Simulation summary

compound, space group, case, functional, remark, result
Sc₂MgCu₂, "P4/mbm, #127", -, r²SCAN, -, E_above_hull 0.0 meV atom⁻¹; cohesive energy 3.74 eV atom⁻¹; DOS(EF) 1.01 per eV per atom; bare Sommerfeld coefficient 11.85 mJ/(mol K²); theoretical density 4.40 g/cm^3
Ti₃PdC₂, "P6₃/mmc, #194", "element: Pd, at: M", "r2SCAN, harmonic, at constant volume", -, r2SCAN harmonic phonon heat capacity at 298 K 114.6 J/(mol K)
Ba₃SrTi₄O₁₀, "I4/mmm, #139", -, PBEsol+DMFT, -, electronic specific-heat coefficient γ 33.66 mJ/(mol K²)
TaFeRhIr, "I4̄m2, #119", -, r²SCAN, -, E_above_hull 23 meV atom⁻¹; cohesive energy 6.78 eV atom⁻¹; DOS(EF) 0.41 per eV per atom; bare Sommerfeld coefficient 3.84 mJ/(mol K²); theoretical density 15.25 g/cm^3; formation energy per atom including spin-orbit coupling -0.488 eV atom⁻¹
Ho₁₂Pt₇In, "I4/mcm, #140", -, r²SCAN, 4f levels left out, E_above_hull 0.0 meV atom⁻¹; DOS(EF) 0.60 per eV per atom; bare Sommerfeld coefficient 28.0 mJ/(mol K²); theoretical density 12.15 g/cm^3; formation energy per atom including spin-orbit coupling -1.131 eV atom⁻¹
Ca₂AlSn₂, "C2/m, #12", -, r²SCAN, -, E_above_hull 45 meV atom⁻¹; cohesive energy 3.41 eV atom⁻¹; DOS(EF) 0.30 per eV per atom; bare Sommerfeld coefficient 3.50 mJ/(mol K²); theoretical density 4.19 g/cm^3; formation energy per atom including spin-orbit coupling -0.559 eV atom⁻¹
Ru₅Ir₆Co, "Immm, #71", -, PBEsol+DMFT, -, electronic specific-heat coefficient γ 36.89 mJ/(mol K²)
CaNiPaS₄, "P2₁/m, #11", -, r²SCAN, -, E_above_hull 66 meV atom⁻¹; cohesive energy 5.18 eV atom⁻¹; DOS(EF) 0.22 per eV per atom; bare Sommerfeld coefficient 3.64 mJ/(mol K²); theoretical density 5.49 g/cm^3; formation energy per atom including spin-orbit coupling -1.619 eV atom⁻¹
Sc₂Ti₄C₃, "C2/m, #12", in the unit cell of Zr₄Sc₂C₃, PBEsol+DMFT, -, electronic specific-heat coefficient γ 19.170 mJ/(mol K²)
Li2ScRuO6, Fm-3m, -, PBEsol+DMFT, -, electronic specific-heat coefficient γ 9.99 mJ/(mol K²)
TaCoNi₂, "Fmmm, #69", -, PBEsol+DMFT, -, electronic specific-heat coefficient γ 10.772 mJ/(mol K²)
Li₃CeSb₂, "P3̄m1, #164", -, r²SCAN, -, lattice vibrational entropy at 50 K 23.4 J/(mol K); lattice vibrational entropy at 100 K 68.4 J/(mol K); lattice vibrational entropy at 200 K 142.2 J/(mol K); lattice vibrational entropy at 298 K 194.4 J/(mol K); lattice vibrational entropy at 600 K 294.0 J/(mol K); lattice vibrational entropy at 1000 K 369.0 J/(mol K)